## cobalt rhodium telluride (CoRhTe4) [P2/m, No. 10]
r2SCAN+rVV10 results
Te 5p PDOS per atom integrated over occupied states: 4.1
occupied Te 5p band center relative to the Fermi level: -3.32 eV

## AlH2SICl2 [P2_1, No. 4]
r2SCAN+rVV10 results
shear elastic modulus: 5 GPa
Young modulus: 13 GPa